{"compound": "GaInPAs", "space_group": "Pmm2", "method": "PBEsol", "lowest q = 0 optical phonon frequency ν_opt (minus sign if imaginary) [1/cm]": 67.58, "mean coefficient of linear thermal expansion at T = 300 K [ppm/K]": 5.236, "heat-capacity-weighted average of the mode Grüneisen parameters at 300 K": 0.668, "CP(T = 300 K) [J/(mol K)]": 92.08, "298.15 K entropy [J/(mol K)]": 131.68}